{"formula": "hexagonal GeSb4Te7", "sg": "P-3m1", "case": "Ge 3d core level, reference: germanium, in space group 227", "xc": "r²SCAN", "core-electron binding energy (CEBE) measured from the VB top [eV]": 29.85, "XPS binding energy shift [eV]": 0.49, "initial-state shift [eV]": 0.60, "relaxation contribution to the binding energy shift [eV]": -0.11}
{"formula": "monoclinic RbMn(CN)3", "sg": "P21/c", "case": "Rb 3d core level, reference: rubidium, in space group 229", "xc": "r²SCAN", "core-electron binding energy (CEBE) measured from the VB top [eV]": 110.94, "XPS binding energy shift [eV]": -1.06, "initial-state shift [eV]": -2.60, "relaxation contribution to the binding energy shift [eV]": 1.54}
{"formula": "thortveitite-type Sc2Ge2O7", "case": "Sc 2p3/2 core level", "xc": "HSE", "core-electron binding energy (CEBE) measured from the VB top [eV]": 398.14}
{"formula": "orthorhombic PdF4", "sg": "Fdd2", "case": "F 1s core level", "xc": "HSE", "core-electron binding energy (CEBE) measured from the VB top [eV]": 679.72}
{"formula": "Bi2O2Te", "sg": "I4/mmm", "case": "Bi 4f7/2 core level", "xc": "HSE", "core-electron binding energy (CEBE) measured from the VB top [eV]": 157.12}
{"formula": "orthorhombic NbVO5", "sg": "Pnma", "case": "Nb 3d5/2 core level", "xc": "HSE", "core-electron binding energy (CEBE) measured from the VB top [eV]": 203.32}
{"formula": "orthorhombic ordered Sn0.75Ge0.25O2", "sg": "Immm", "case": "Sn 3d core level, reference: white tin, in space group 141", "xc": "r²SCAN", "core-electron binding energy (CEBE) measured from the VB top [eV]": 484.73, "XPS binding energy shift [eV]": -0.17, "initial-state shift [eV]": -2.01, "relaxation contribution to the binding energy shift [eV]": 1.84}
{"formula": "high-temperature BaSiO3", "case": "O 1s core level", "xc": "HSE", "core-electron binding energy (CEBE) measured from the VB top [eV]": 527.14}